Simulation summary

Sc3Ag (Imma) by r2SCAN meta-GGA → resistivity times mean free path along worst axis 79.9 ×10⁻¹⁶ Ω m²
ScAsO3 (R3m), cell parameters taken from YAsO3 by HSE06+BSE → binding energy of the lowest direct exciton 1.131 eV, energy of the lowest bright exciton 4.095 eV, refractive index at 589 nm with excitons 2.152
BaMn2Sn2 (I4/mmm) by DFT (PBEsol) (remark: doubtful: a reported test of magnetic order or of stability may not show what is said of it; without LO-TO splitting) → highest zone-center phonon 213 cm-1
MoB(001) grown on SnF4(001), fit 2 by r2SCAN+rVV10 → shortest distance across 2.18 Å, interface dipole -2.29 eV
PtRh3Cu2Al6 (I4mm) by DFT (PBEsol) (remark: doubtful: the cell and its end members may not have kept one structure) → energy of mixing from Rh2CuAl3 and Pt2CuAl3 in the P4/mmm structure 4.521 meV/atom
SrMg2Sb1.476As0.524 (P-3m1), statistically disordered mixed crystal by HSE06 hybrid DFT → calculated band gap with spin-orbit coupling 1.40 eV, least direct gap at the points calculated 2.27 eV, calculated gap bowing 0.19 eV
Mo(100) grown on SrSe(100), fit 2 by r2SCAN+rVV10 (remark: this method failed a lab check: work of separation) → work of separation 1.24 J/m²
Y2MoO5 (Pnma) by r2SCAN+U → elastic constant (C11) 318 GPa, elastic constant (C12) 120 GPa, elastic constant (C13) 117 GPa, elastic constant (C22) 424 GPa, elastic constant (C23) 139 GPa, elastic constant (C33) 315 GPa
Ti2AlN(10-10) grown on AlSb(110) by r2SCAN+rVV10 (remark: this method failed a lab check: work of separation) → work of separation 1.06 J/m²
InAsS3 (Pnma), In_As, Δμ at the growth limit of lowest defect ΔHf by r2SCAN+rVV10 with HSE06 band edges (remark: further charges may be stable) → formation energy with Fermi level in mid gap 0.37 eV
Ca5MgLa4 (P2/m) by r2SCAN meta-GGA → density of states within about 0.4 eV of the Fermi level 1.211 states/eV per atom, shear modulus (Hill average) 8.91 GPa, Young's modulus (Hill average) 23.42 GPa, highest zone-centre vibration of the computed cell 188.5 cm⁻¹, Poisson's ratio (Hill average) 0.315, longitudinal speed of sound in a polycrystal 3.133 km/s
TiFeIrGa (F-43m) by r2SCAN shifted to the HSE06 gap → refractive index at long wavelengths 5.21, electronic permittivity 27.2, refractive index at 589 nm 5.69, onset of direct absorption at 1 per μm 0.93 eV, calculated onset above band gap 0.05 eV, onset of direct absorption at 10 per μm 1.22 eV
Pb2FeO2BrCl (Cm) by r2SCAN+U+rVV10 → energy above hull 0.0 meV/atom, density 7.09 g/cm³, formation energy with spin-orbit coupling -1.294 eV/atom
CaY2Au4In (R-3m) by r2SCAN meta-GGA → resistivity times mean free path along worst axis 19.7 ×10⁻¹⁶ Ω m²
TmIn3(110) grown on Sr2B2O5(001) by r2SCAN+rVV10 → shortest distance across 2.19 Å, interface dipole 2.66 eV
CeZrN2Te (P2_1/m) by r2SCAN meta-GGA → formation energy -1.7 eV/atom